Calculations on Cr1 La1 O4 [#14] with HSE06 yield a modulus of elasticity (HSE06) of 113 GPa, a shear modulus of 43 GPa, an incompressibility of 103 GPa and a minimum shear modulus of 28.3 GPa.